DFT results

According to r2SCAN's bands fitted to HSE06's (with spin-orbit coupling), Al2SiTe (I-42d) has a HSE06 band gap of the underlying bands, including spin–orbit coupling of 1.39 eV.

At the r2SCAN level, Pd6SnBi (P4/mmm) shows a density of states at the Fermi level of 0.38 per eV per atom.